[DFT-PBEsol] Ag₂LiPSe₄ (I4̄2m, No. 121) (remark: doubtful): mean electronic relative permittivity = 8.479, long-wavelength refractive index (mean over directions) = 2.912
[DFT-r2SCAN] BaHfBi2O8 (C2/m) (remark: doubtful): mean electronic relative permittivity = 5.124, long-wavelength refractive index (mean over directions) = 2.264
[DFT-PBEsol] BiYCd₂O₆ (R3, No. 146) (remark: doubtful): mean electronic relative permittivity = 5.454, long-wavelength refractive index (mean over directions) = 2.335
[r2SCAN+D3(BJ)-ATM] ZrAg₃NaSe₄ (P4̄3m, No. 215), +1% biaxial strain in the (111) plane: mean electronic relative permittivity = 5.200, long-wavelength refractive index (mean over directions) = 2.280
[DFT-r2SCAN] PbZr₃Sr₄O₁₂ (P1̄, No. 2): mean electronic relative permittivity = 4.391, long-wavelength refractive index (mean over directions) = 2.095
[r2SCAN+D3(BJ)-ATM] cubic BAs: mean electronic relative permittivity = 9.284, long-wavelength refractive index (mean over directions) = 3.047, birefringence (extraordinary less ordinary index) = 0.000; vs experiment: refractive index 3.04 (zincblende, at 908 nm)
[DFT-r2SCAN] ZrSn7O16 (P1): mean electronic relative permittivity = 4.821, long-wavelength refractive index (mean over directions) = 2.196
[DFT-PBEsol] HgLiFrS₂ (I4̄m2, No. 119), +2.25% shear strain between [110] and [001] (remark: doubtful): mean electronic relative permittivity = 5.967, long-wavelength refractive index (mean over directions) = 2.443
[DFT-PBEsol] Lu2NSeF (C2/m): mean electronic relative permittivity = 6.559, long-wavelength refractive index (mean over directions) = 2.561
[AM05] Ruddlesden-Popper SnBa₂O₄ (I4/mmm, No. 139), +1% uniaxial strain along [110]: mean electronic relative permittivity = 4.267, long-wavelength refractive index (mean over directions) = 2.066
[r2SCAN+D3(BJ)-ATM] SbTaO4 (Pnc2): mean electronic relative permittivity = 5.635, long-wavelength refractive index (mean over directions) = 2.374; vs experiment: SbTaO4 (stibiotantalite, Pna21): refractive index 2.39 (single crystal, at 589 nm, least principal value)
[HLE16] ZnSiN₂ (R3m, No. 160) (remark: doubtful): mean electronic relative permittivity = 4.762, long-wavelength refractive index (mean over directions) = 2.182; vs experiment: ZnSiN2 (Pna21): refractive index 2.179 (film, at 676.4 nm, in the basal plane, TE min guided mode, assumed to be n_x)